We ran DFT-r2SCAN on rhombohedral N12NpPa6 (R-3) and found that its enthalpy of formation is -1.92 eV/atom. When rhombohedral Ge2Te3 (R-3m) is calculated with r2SCAN+rVV10, the enthalpy of formation is -0.01 eV/atom. We ran r2SCAN+rVV10 on monoclinic C12H8FeN2 (P2_1/m) and found that its enthalpy of formation is 0.14 eV/atom. Experimentally, AgGaSe2 (I-42d) has a formation enthalpy of -239.4 kJ/mol, or -0.6203 eV/atom (298 K, EMF). We ran DFT-HSE06 on AgGaSe2 (R-3m) and found that its enthalpy of formation is -0.37 eV/atom. When orthorhombic N2TaTi (Pmma) is calculated with optB86b-vdW, the enthalpy of formation is -1.40 eV/atom. When SrPd2Pt3 (P6/mmm) is calculated with DFT-r2SCAN, the enthalpy of formation is -0.57 eV/atom. As measured, GaAsO4 (P3121) has a formation enthalpy of -240.6 kcal/mol (298 K). We ran DFT-PBEsol on orthorhombic gallium(III) arsenate (Cmmm) and found that its enthalpy of formation is -1.53 eV/atom. When rhombohedral Cl6NaRb2Tl (R-3) is calculated with SevenNet-0 (machine-learned potential), the enthalpy of formation is -1.53 eV/atom.